Calculated properties

Na3As-type Na3P, n-type conduction | HSE06 + SOC | maximum power factor divided by relaxation time at 300 K: 1.4 ×10¹⁰ W/(m K² s) | maximum power factor divided by relaxation time at 600 K: 3.9 ×10¹⁰ W/(m K² s) | maximum power factor divided by relaxation time at 900 K: 7.1 ×10¹⁰ W/(m K² s)
ZrSn2O6 (space group P-31m, trigonal), n-type conduction | r²SCAN + SOC | maximum power factor divided by relaxation time at 300 K: 20 ×10¹⁰ W/(m K² s) | maximum power factor divided by relaxation time at 600 K: 48 ×10¹⁰ W/(m K² s) | maximum power factor divided by relaxation time at 900 K: 73 ×10¹⁰ W/(m K² s)
Cd2ZnSe3 (space group Imm2), electrons | r²SCAN + SOC | maximum power factor divided by relaxation time at 300 K: 1.3 ×10¹⁰ W/(m K² s) | maximum power factor divided by relaxation time at 600 K: 3.5 ×10¹⁰ W/(m K² s) | maximum power factor divided by relaxation time at 900 K: 6.3 ×10¹⁰ W/(m K² s)
BaGa(BO3)F2 (space group P63/m), electrons | r²SCAN + SOC | maximum power factor divided by relaxation time at 300 K: 2.9 ×10¹⁰ W/(m K² s) | maximum power factor divided by relaxation time at 600 K: 8.0 ×10¹⁰ W/(m K² s) | maximum power factor divided by relaxation time at 900 K: 15 ×10¹⁰ W/(m K² s)
Sc2Pt3Si2 (space group Pbam, orthorhombic), holes | r²SCAN + SOC (remark: The undoped crystal's own electrons and holes change the coefficient by 10 μV/K or more up to 10²¹ per cm³ at 300 K, up to 10²¹ at 600 K and up to 10²¹ at 900 K, and the second set's often at heavier doping and lower temperature too. Those values hang on the overlap, and on giving electrons and holes the same relaxation time. HSE06 gives these bands no gap) | maximum power factor divided by relaxation time at 300 K: 0.63 ×10¹⁰ W/(m K² s) | maximum power factor divided by relaxation time at 600 K: 1.1 ×10¹⁰ W/(m K² s) | maximum power factor divided by relaxation time at 900 K: 0.82 ×10¹⁰ W/(m K² s)
BaInAsO (space group Pmc21, orthorhombic), n-type conduction | HSE06 + SOC | maximum power factor divided by relaxation time at 300 K: 2.9 ×10¹⁰ W/(m K² s) | maximum power factor divided by relaxation time at 600 K: 8.4 ×10¹⁰ W/(m K² s) | maximum power factor divided by relaxation time at 900 K: 16 ×10¹⁰ W/(m K² s)
Ba3LaScS6 (space group R-3c), holes | r²SCAN + SOC | maximum power factor divided by relaxation time at 300 K: 9.6 ×10¹⁰ W/(m K² s) | maximum power factor divided by relaxation time at 600 K: 15 ×10¹⁰ W/(m K² s) | maximum power factor divided by relaxation time at 900 K: 19 ×10¹⁰ W/(m K² s)
Sn2P2Se6 (space group P21/c, monoclinic), holes | r²SCAN + SOC (remark: The undoped crystal's own electrons and holes change the coefficient by 10 μV/K or more up to 10¹⁸ per cm³ at 900 K, and the second set's often at heavier doping and lower temperature too. Those values hang on the gap, and on giving electrons and holes the same relaxation time. r2SCAN usually makes a gap too narrow. HSE06 gives these bands a gap of 1.67 eV) | maximum power factor divided by relaxation time at 300 K: 11 ×10¹⁰ W/(m K² s) | maximum power factor divided by relaxation time at 600 K: 22 ×10¹⁰ W/(m K² s) | maximum power factor divided by relaxation time at 900 K: 25 ×10¹⁰ W/(m K² s)
AgCuAl2S4 (space group I-42m, tetragonal), holes | HSE06 + SOC | maximum PF/τ at 300 K with a Seebeck coefficient of at least 100 μV/K in magnitude: 11 ×10¹⁰ W/(m K² s)
SnB2S4 (space group Cccm, orthorhombic), n-type conduction | HSE06 + SOC | maximum power factor divided by relaxation time at 300 K: 13 ×10¹⁰ W/(m K² s) | maximum power factor divided by relaxation time at 600 K: 29 ×10¹⁰ W/(m K² s) | maximum power factor divided by relaxation time at 900 K: 40 ×10¹⁰ W/(m K² s)
Ta2NiSe7 (space group C2/m), holes | r²SCAN + SOC (remark: The undoped crystal's own electrons and holes change the coefficient by 10 μV/K or more up to 10²⁰ per cm³ at 300 K, up to 10²¹ at 600 K and up to 10²¹ at 900 K, and the second set's often at heavier doping and lower temperature too. Those values, of which some even have their sign reversed, hang on the overlap, and on giving electrons and holes the same relaxation time. r2SCAN can close a real gap. HSE06 gives these bands no gap) | maximum power factor divided by relaxation time at 300 K: 2.0 ×10¹⁰ W/(m K² s) | maximum power factor divided by relaxation time at 600 K: 4.6 ×10¹⁰ W/(m K² s) | maximum power factor divided by relaxation time at 900 K: 6.2 ×10¹⁰ W/(m K² s)
ordered Mg0.5Cd0.5Te (space group Pmn21, orthorhombic), holes | HSE06 + SOC | maximum power factor divided by relaxation time at 300 K: 5.9 ×10¹⁰ W/(m K² s) | maximum power factor divided by relaxation time at 600 K: 17 ×10¹⁰ W/(m K² s) | maximum power factor divided by relaxation time at 900 K: 28 ×10¹⁰ W/(m K² s)
defect chalcopyrite CdIn2Te4 (space group I-4, tetragonal), n-type conduction | r²SCAN + SOC | maximum PF/τ at 300 K with a Seebeck coefficient of at least 100 μV/K in magnitude: 1.4 ×10¹⁰ W/(m K² s) | maximum PF/τ at 600 K with a Seebeck coefficient of at least 100 μV/K in magnitude: 26 ×10¹⁰ W/(m K² s)
ordered CdSnSb1.5As0.5 (space group C2, monoclinic), n-type conduction | r²SCAN + SOC (remark: The undoped crystal's own electrons and holes change the coefficient by 10 μV/K or more up to 10¹⁸ per cm³ at 300 K, up to 10¹⁸ at 600 K and up to 10¹⁹ at 900 K, and the second set's often at heavier doping and lower temperature too. Those values hang on the gap, and on giving electrons and holes the same relaxation time. r2SCAN usually makes a gap too narrow. HSE06 gives these bands a gap of 0.04 eV) | maximum PF/τ at 600 K with a Seebeck coefficient of at least 100 μV/K in magnitude: 21 ×10¹⁰ W/(m K² s)
ZrO2 (space group Pca21, orthorhombic), n-type conduction | HSE06 + SOC | maximum power factor divided by relaxation time at 300 K: 29 ×10¹⁰ W/(m K² s) | maximum power factor divided by relaxation time at 600 K: 53 ×10¹⁰ W/(m K² s) | maximum power factor divided by relaxation time at 900 K: 65 ×10¹⁰ W/(m K² s)
KSb2(PO4)(SO4)2 (space group P-1, triclinic), n-type conduction | HSE06 + SOC | maximum power factor divided by relaxation time at 300 K: 7.3 ×10¹⁰ W/(m K² s) | maximum power factor divided by relaxation time at 600 K: 14 ×10¹⁰ W/(m K² s) | maximum power factor divided by relaxation time at 900 K: 17 ×10¹⁰ W/(m K² s)
monazite-type YPO4, n-type conduction | r²SCAN + SOC | maximum power factor divided by relaxation time at 300 K: 9.5 ×10¹⁰ W/(m K² s) | maximum power factor divided by relaxation time at 600 K: 19 ×10¹⁰ W/(m K² s) | maximum power factor divided by relaxation time at 900 K: 22 ×10¹⁰ W/(m K² s)
Rb3Au3Sb2 (space group R-3m, rhombohedral), n-type conduction | HSE06 + SOC | maximum power factor divided by relaxation time at 300 K: 10 ×10¹⁰ W/(m K² s) | maximum power factor divided by relaxation time at 600 K: 32 ×10¹⁰ W/(m K² s) | maximum power factor divided by relaxation time at 900 K: 53 ×10¹⁰ W/(m K² s)
Cu2ZnSnSe3S (space group P1), holes | r²SCAN + SOC (remark: The undoped crystal's own electrons and holes change the coefficient by 10 μV/K or more up to 10¹⁸ per cm³ at 300 K, up to 10¹⁹ at 600 K and up to 10²⁰ at 900 K, and the second set's often at heavier doping and lower temperature too. Those values, of which some even have their sign reversed, hang on the gap, and on giving electrons and holes the same relaxation time. r2SCAN usually makes a gap too narrow. HSE06 gives these bands a gap of 0.86 eV) | maximum PF/τ at 300 K with a Seebeck coefficient of at least 100 μV/K in magnitude: 15 ×10¹⁰ W/(m K² s)
Hf2ZrPt4Sb4 (space group I-42m, tetragonal), holes | r²SCAN + SOC (remark: The undoped crystal's own electrons and holes change the coefficient by 10 μV/K or more up to 10¹⁸ per cm³ at 900 K, and the second set's often at heavier doping and lower temperature too. Those values hang on the gap, and on giving electrons and holes the same relaxation time. HSE06 gives these bands a gap of 1.33 eV) | maximum PF/τ at 300 K with a Seebeck coefficient of at least 100 μV/K in magnitude: 13 ×10¹⁰ W/(m K² s)
ThNI (space group P4/nmm, tetragonal), n-type conduction | HSE06 + SOC | maximum power factor divided by relaxation time at 300 K: 9.1 ×10¹⁰ W/(m K² s) | maximum power factor divided by relaxation time at 600 K: 26 ×10¹⁰ W/(m K² s) | maximum power factor divided by relaxation time at 900 K: 46 ×10¹⁰ W/(m K² s)
CaCuN (space group P42/mmc), holes | r²SCAN + SOC (remark: The undoped crystal's own electrons and holes change the coefficient by 10 μV/K or more up to 10¹⁹ per cm³ at 600 K and up to 10²⁰ at 900 K, and the second set's often at heavier doping and lower temperature too. Those values, of which some even have their sign reversed, hang on the gap, and on giving electrons and holes the same relaxation time. r2SCAN usually makes a gap too narrow. HSE06 gives these bands a gap of 1.36 eV) | maximum power factor divided by relaxation time at 300 K: 54 ×10¹⁰ W/(m K² s) | maximum power factor divided by relaxation time at 600 K: 95 ×10¹⁰ W/(m K² s) | maximum power factor divided by relaxation time at 900 K: 120 ×10¹⁰ W/(m K² s)
SrMgF4 (space group Cmcm), electrons | HSE06 + SOC | maximum power factor divided by relaxation time at 300 K: 3.2 ×10¹⁰ W/(m K² s) | maximum power factor divided by relaxation time at 600 K: 8.8 ×10¹⁰ W/(m K² s) | maximum power factor divided by relaxation time at 900 K: 16 ×10¹⁰ W/(m K² s)
SnP2Se3S3 (space group R3, rhombohedral), holes | r²SCAN + SOC (remark: The undoped crystal's own electrons and holes change the coefficient by 10 μV/K or more up to 10¹⁸ per cm³ at 900 K, and the second set's often at heavier doping and lower temperature too. Those values hang on the gap, and on giving electrons and holes the same relaxation time. r2SCAN usually makes a gap too narrow. HSE06 gives these bands a gap of 1.51 eV) | maximum power factor divided by relaxation time at 300 K: 18 ×10¹⁰ W/(m K² s) | maximum power factor divided by relaxation time at 600 K: 29 ×10¹⁰ W/(m K² s) | maximum power factor divided by relaxation time at 900 K: 32 ×10¹⁰ W/(m K² s)